Calculated properties

Calculations on NiPS3 in No. 12 (cell and ions relaxed in r2SCAN+rVV10) with r²SCAN0 yield a computed lowest direct bandgap of 4.34 eV. As measured, it has an optical gap of 1.6 eV (monoclinic).